First-principles data

Crystal	Space group	Functional	Result
Ti2PdSn	Fm-3m	PBEsol	unit-cell volume 271.8 Å³; number of formula units Z 4
Ba2CaMnO6	Fm-3m	r2SCAN	unit cell volume (40 atoms) 561.4 Å³
Na2LiNbO4	P2/c	r2SCAN	unit cell volume (Z = 2) 176.0 Å³
tetragonal La3PtTe2	I4/mmm, no. 139	PET-OMat-S (machine-learned potential)	unit cell volume 387.6 Å³; number of atoms in the cell 12
orthorhombic Pb5Se4Te	Immm, no. 71	r2SCAN	unit cell volume 611.4 Å³; number of formula units Z 2; volume per atom 30.57 Å³
tetragonal BaZn3In	I4mm, no. 107	HSE06	unit cell volume (Z = 2) 246.8 Å³; volume per atom 24.68 Å³
tetragonal RaTaN2	P4/nmm, no. 129	r²SCAN+rVV10	unit cell volume 141.7 Å³; number of atoms in the cell 8; volume per atom 17.71 Å³
tetragonal TlHCl2	I4/mcm, no. 140	r²SCAN+rVV10	unit cell volume 378.7 Å³; number of atoms in the cell 16; volume per atom 23.67 Å³
6H-PuAl3	-	r2SCAN	unit cell volume 461.8 Å³; number of atoms in the cell 24; volume per atom 19.24 Å³
fluorite cadmium fluoride	-	HSE06	unit cell volume (Z = 4) 160.4 Å³
tetragonal SmAg2In	I4/mmm, no. 139	HSE06	unit cell volume 178.0 Å³; number of formula units Z 2
cubic TiIrCo4	F-43m, no. 216	PBEsol	conventional cell volume 281.3 Å³; number of formula units Z 4
monoclinic Ba2SbAs	Cm, no. 8	r²SCAN+rVV10	volume of the conventional unit cell 290.6 Å³; number of formula units Z 2; volume per atom 36.32 Å³
tetragonal Ag2TlBSe4	I-4, no. 82	LDA	unit cell volume (16 atoms) 365.8 Å³
aluminum (Al)	-	CHGNet 0.3.0 (machine-learned potential)	cell volume V (4 atoms) 66.10 Å³; volume per atom 16.53 Å³
half-Heusler TaFeSb	-	WC	unit cell volume 205.1 Å³; number of atoms in the cell 12
CdBe3Se4	I-42m	r²SCAN+rVV10	unit cell volume (Z = 2) 311.8 Å³; volume per atom 19.49 Å³
rhombohedral Co3GaSnS2	R3m, no. 160	PBE	conventional cell volume (hexagonal axes) 626.6 Å³; number of formula units Z 6
orthorhombic Mo3CrC3	Pmn21, no. 31	r2SCAN	cell volume V 149.7 Å³; number of atoms in the cell 14
monoclinic MgZnSi2P4	C2, no. 5	r²SCAN+rVV10	unit-cell volume 632.0 Å³; number of atoms in the cell 32
(C2H3N)2(I2)	C2/m	r²SCAN+D4	unit cell volume 449.1 Å³; number of atoms in the cell 28
RuMo2Al	Fm-3m	PBEsol	unit cell volume (Z = 4) 234.5 Å³
orthorhombic Sc3SeS2	Cmcm, no. 63	HSE06	cell volume V (24 atoms) 448.2 Å³; volume per atom 18.67 Å³
monoclinic TlSnF3	P21, no. 4	r²SCAN+rVV10	unit-cell volume (10 atoms) 184.2 Å³